Simulation summary

crystal  space group  method  remark  result
Fe3AuZn2  P-3m1  LDA  another spin order may be lower  total magnetic moment per formula unit 6.87 μB
rhombohedral Ba<sub>2</sub>MnB<sub>2</sub>O<sub>6</sub>  R-3m, no. 166  r2SCAN+U  -  net magnetic moment 0.00 μB per formula unit
tetragonal Ni<sub>2</sub>Fe  I4/mmm, no. 139  PBEsol  -  total magnetic moment 3.76 μB/formula unit
Zn2PI  Pna21  r2SCAN+rVV10  -  net moment 0.00 μB/formula unit